[r2SCAN meta-GGA] Nb2O3 in C2/c: spectral reflectance R(λ) at 450 nm = 37 %, spectral reflectance R(λ) at 550 nm = 37 %, spectral reflectance R(λ) at 633 nm = 36 %, spectral reflectance R(λ) at 650 nm = 35 %